orthorhombic SrTiSi₂O₇ (Cmcm), neutral point defect V_O; DFT-r2SCAN; change in net magnetic moment per vacancy 0.00 μ_B
hexagonal Y₃Mg (P6₃/mmc), neutral point defect V_Y; DFT-r2SCAN; change in net magnetic moment per vacancy 0.90 μ_B
sulvanite-type copper tantalum selenide, neutral point defect V_Cu; DFT-r2SCAN; change in net magnetic moment per vacancy 0.00 μ_B
orthorhombic Pb₂HfO₆ (Pbcn), neutral point defect V_O; DFT-r2SCAN; change in net magnetic moment per vacancy 0.00 μ_B
Zr2CuGe2 (C2/m), neutral Zr vacancy; DFT-r2SCAN; change in net magnetic moment per vacancy 0.00 μ_B
monoclinic AgHgS (P2₁/c), neutral point defect V_Ag; DFT-r2SCAN; change in net magnetic moment per vacancy 0.00 μ_B
orthorhombic Nb₂N₃ (Pnma), neutral point defect V_N; DFT-r2SCAN; change in net magnetic moment per vacancy 0.00 μ_B
tetragonal Ba₂AgWO₆ (I4/m), neutral point defect V_O; DFT-r2SCAN; change in net magnetic moment per vacancy -0.43 μ_B
orthorhombic Sc₃CoSi₂ (Pnma), neutral point defect V_Sc; DFT-r2SCAN; change in net magnetic moment per vacancy 6.07 μ_B
trigonal Sn₂As₂Te₅ (P3̄m1), neutral point defect V_As; r2SCAN+rVV10; change in net magnetic moment per vacancy 0.00 μ_B
wurtz-stannite Cu₂CdSiS₄, neutral point defect V_S; DFT-HSE06; change in net magnetic moment per vacancy 0.00 μ_B
monoclinic HfSnO₄ (P2/c), neutral point defect V_Hf; DFT-r2SCAN; change in net magnetic moment per vacancy 0.00 μ_B
monoclinic LuAgSi₂O₆ (C2/c), neutral point defect V_O; DFT-HSE06; change in net magnetic moment per vacancy 0.00 μ_B
monoclinic HfZr₄N (C2/c), neutral point defect V_N; DFT-r2SCAN; change in net magnetic moment per vacancy 0.00 μ_B
monoclinic Cu₂CdGeSeS₃ (Cm), neutral point defect V_Cd; DFT-r2SCAN; change in net magnetic moment per vacancy 0.00 μ_B
Sr2PbO4 (Pbam), neutral O vacancy; DFT-r2SCAN; change in net magnetic moment per vacancy 0.00 μ_B